DFT results

Cu2SiSeS2 [Imm2]; r2SCAN; total (electronic + ionic) dielectric constant: 10.7
beta-Cu2P2O7 [C2/m]; r2SCAN and HSE06; total (electronic + ionic) dielectric constant: 8.1
Ag3PdF7 [Cm]; r2SCAN; total (electronic + ionic) dielectric constant: 11.0
GaAlB2N4 [Amm2]; PBEsol; total (electronic + ionic) dielectric constant: 10.5
CoSeO3·2H2O [P21/c]; r2SCAN+U and HSE06; total (electronic + ionic) dielectric constant: 6.3
cinnabar-type HgO; r2SCAN and r2SCAN+rVV10; total (electronic + ionic) dielectric constant: 11.0; vs experiment: HgO (yellow, Pnma): static permittivity = 9.4 (298 K, at 100 kHz)
Mg2GaCr3S8 [R-3m]; r2SCAN and HSE06; total (electronic + ionic) dielectric constant: 10.5
BaGa4O7 [P63/m]; r2SCAN; total (electronic + ionic) dielectric constant: 10.8
NaTaO2 [P63/mmc]; r2SCAN+D3(BJ); total (electronic + ionic) dielectric constant: 10.0
Li2SiS3 [Cmc21], pressure: 6 GPa; r2SCAN; total (electronic + ionic) dielectric constant: 6.3
SrB2S4 [R-3]; r2SCAN; total (electronic + ionic) dielectric constant: 8.9
BaCaGa4O8 [Imm2]; r2SCAN; total (electronic + ionic) dielectric constant: 11.3
LiSr4B3N6 [Im-3m]; PBEsol (remark: doubtful: two programs disagree under PBEsol); total (electronic + ionic) dielectric constant: 38.4
La2W2O9 [P-1]; r2SCAN; total (electronic + ionic) dielectric constant: 24.4
RbK2H2F [I4/mmm], +1.5% biaxial strain in the (001) plane; r2SCAN; total (electronic + ionic) dielectric constant: 7.4
Sc4LaBi3O12 [P1]; PBEsol; total (electronic + ionic) dielectric constant: 38.6